Computed values

| Compound | Space group | Functional | Result |
|---|---|---|---|
| Ru4Pt | P63/mmc | PET-OMAD-S (machine-learned potential) | unit cell volume 136.4 Å³; number of formula units Z 2 |
| BBe₄ | P4/nmm | DFT (LDA) | unit cell volume 75.20 Å³; number of formula units Z 2; volume per atom 7.520 Å³ |
| AgCrIr₂ | C2/m | DFT-r2SCAN | unit cell volume 2085 Å³; number of atoms in the cell 144 |
| Ge₂PbRb₂Se₄ | C2/m | DFT-HSE06 | unit cell volume (18 atoms) 546.7 Å³ |
| Ag₂CuO₄Se | P1̄ | r2SCAN+rVV10 | unit cell volume (Z = 4) 435.5 Å³ |
| AgCdMg₂ | Fm3̄m | DFT-PBEsol | unit cell volume (Z = 4) 301.4 Å³; volume per atom 18.84 Å³ |
| SnTe₄W | P3m1 | r2SCAN+rVV10 | unit cell volume (6 atoms) 176.4 Å³ |
| Al₂AsGa₂P₃ | P3m1 | DFT-PBEsol | unit cell volume (8 atoms) 166.8 Å³; volume per atom 20.85 Å³ |
| SW | P6̄m2 | DFT (LDA) | unit cell volume (2 atoms) 27.63 Å³ |
| zinc-blende AgBr | - | PET-OMat-S (machine-learned potential) | unit cell volume (Z = 4) 251.4 Å³; volume per atom 31.43 Å³ |
| SeSnTeZn | I4̄m2 | MACE-MPA-0 (machine-learned potential) | unit cell volume 418.5 Å³; number of atoms in the cell 16 |
| Al₂GaIn₃N₆ | P3m1 | DFT-PBEsol | unit cell volume (Z = 1) 156.9 Å³ |